First-principles data

RbCuZrS₃ (#63)
functional: DFT-PBE
unit-cell volume: 557.0 Å³
number of atoms in the cell: 24